We ran r2SCAN+SOC on ZrO2 (Pbca) and found that its unit-cell volume is 320.4 Å³ and its number of atoms in the cell is 24.
When AuCuBi2O2S2 (P-4m2, #115) is calculated with rev-vdW-DF2, the cell volume V is 136.1 Å³ and the number of atoms in the cell is 8.